Computed values

Calculations on NaSSeTi (space group Pmm2, no. 25) (biaxially strained by +3% in the (001) plane) with RPBE yield a near-Fermi-level density of states (DOS, window half-width ≈ 0.2 eV) of 0.605 states/eV per atom, a spin polarization near EF of 96.40 % and a maximum local spin moment of 0.854 Bohr magnetons. Calculations on Zr2TaC2N (space group P-3m1) with LDA yield a near-Fermi-level density of states (DOS, window half-width ≈ 0.2 eV) of 0.277 states/eV per atom. Calculations on Mo₂NbW (space group Fm-3m, no. 225) with RPBE yield a near-Fermi-level density of states (DOS, window half-width ≈ 0.2 eV) of 0.491 states/eV per atom and an average vF of 6.931 10⁵ m/s. Calculations on L12 Ga₃Sc with LDA yield a near-Fermi-level density of states (DOS, window half-width ≈ 0.2 eV) of 0.424 states/eV per atom. With r2SCAN, we obtain for C11b CuHf₂ a near-Fermi-level density of states (DOS, window half-width ≈ 0.2 eV) of 0.456 states/eV per atom and an average vF of 4.137 10⁵ m/s. Calculations on B2 AgSc (at p = 5 GPa) with r2SCAN yield a near-Fermi-level density of states (DOS, window half-width ≈ 0.2 eV) of 0.684 states/eV per atom, an average vF of 5.360 10⁵ m/s, a Drude ħω_p (rms average over x, y and z) of 5.512 eV and a direction-averaged ρλ of 9.631 10⁻¹⁶ Ω m². With PBEsol, we obtain for WMoN (space group I-4m2) a near-Fermi-level density of states (DOS, window half-width ≈ 0.2 eV) of 0.656 states/eV per atom. Calculations on N₃NbTa₂ (space group P-62m, no. 189) with PBE yield a near-Fermi-level density of states (DOS, window half-width ≈ 0.2 eV) of 0.129 states/eV per atom. With PBE, we obtain for CuAl2-type CuIn₂ (space group I4/mcm, no. 140) (remark: doubtful) a near-Fermi-level density of states (DOS, window half-width ≈ 0.2 eV) of 0.399 states/eV per atom. Calculations on B₂CLaRh₂ (space group I4/mmm, no. 139) (in the LaNi₂B₂C lattice) with PBEsol yield a near-Fermi-level density of states (DOS, window half-width ≈ 0.2 eV) of 0.338 states/eV per atom. Calculations on gamma-TiAl (space group P4/mmm) with PBE yield a near-Fermi-level density of states (DOS, window half-width ≈ 0.2 eV) of 0.910 states/eV per atom, an average vF of 3.682 10⁵ m/s, a Drude ħω_p (rms average over x, y and z) of 4.835 eV, an unscreened plasma energy in the basal plane of 5.019 eV, a Drude ħω_p (c-axis component) of 4.445 eV and a direction-averaged ρλ of 8.789 10⁻¹⁶ Ω m². Calculations on NbZn2 (space group Fd-3m) with r2SCAN yield a near-Fermi-level density of states (DOS, window half-width ≈ 0.2 eV) of 0.386 states/eV per atom, a GH of 97.77 GPa, a Young's modulus (Voigt–Reuss–Hill average) of 242.7 GPa, an elastic modulus C11 of 295.0 GPa, an elastic modulus C12 of 86.82 GPa and an elastic modulus C44 of 93.76 GPa. Calculations on TiRu3 (space group I4/mmm) (on the lattice of TiAl3) with PBEsol yield a near-Fermi-level density of states (DOS, window half-width ≈ 0.2 eV) of 1.343 states/eV per atom, an average vF of 2.995 10⁵ m/s, a Drude ħω_p (rms average over x, y and z) of 5.277 eV, an unscreened plasma energy in the basal plane of 5.294 eV, a Drude ħω_p (c-axis component) of 5.242 eV and a direction-averaged ρλ of 6.949 10⁻¹⁶ Ω m². With PBE, we obtain for omega-phase Ti ((0001)-plane biaxial strain: -1.5%, cell clamped out of plane) a near-Fermi-level density of states (DOS, window half-width ≈ 0.2 eV) of 0.948 states/eV per atom and an average vF of 2.530 10⁵ m/s. With PBEsol, we obtain for rutile IrO₂ (at p = 3 GPa) a near-Fermi-level density of states (DOS, window half-width ≈ 0.2 eV) of 0.460 states/eV per atom, a Drude ħω_p (rms average over x, y and z) of 3.999 eV, an unscreened plasma energy in the basal plane of 4.316 eV, a Drude ħω_p (c-axis component) of 3.275 eV, a direction-averaged ρλ of 11.73 10⁻¹⁶ Ω m² and a ρλ perpendicular to the c-axis of 10.49 10⁻¹⁶ Ω m². With optB86b-vdW, we obtain for Al₅Mo₂Rh (space group P4/mmm, no. 123) a near-Fermi-level density of states (DOS, window half-width ≈ 0.2 eV) of 0.754 states/eV per atom.